Crystal	Symmetry	Theory	Remark	Result
tetragonal Ba2ZrTiO6 (barium zirconium titanium oxide)	P4mm	MACE-MPA-0 (machine-learned potential)	-	unit cell volume (10 atoms) 144.7 Å³; volume per atom 14.47 Å³
trigonal K2AuAs (potassium gold arsenide)	P-3m1	r2SCAN+rVV10	-	unit cell volume (Z = 4) 467.5 Å³
orthorhombic AgCuNa4Cs2O4	Cmmm	PBEsol+U	-	unit cell volume 432.2 Å³; number of formula units Z 2
orthorhombic arsenic sulfoiodide (AsSI)	Pnma	PBE+D3(BJ)	-	unit cell volume (12 atoms) 316.6 Å³
HgAg5Zn2	I4/mmm	PBEsol	-	unit cell volume 265.7 Å³; number of atoms in the cell 16
orthorhombic CaVCrB6 (calcium vanadium chromium boride)	Imm2	HSE12s	-	unit cell volume (18 atoms) 165.5 Å³
hexagonal MnGeS3	P63/mmc	r2SCAN+rVV10	-	unit cell volume (20 atoms) 398.0 Å³; volume per atom 19.90 Å³
PbAg2SnS4	I222	AM05	doubtful: it relaxed to a cell whose proportions differ from the given one's by over 8%	unit cell volume 374.4 Å³; number of formula units Z 2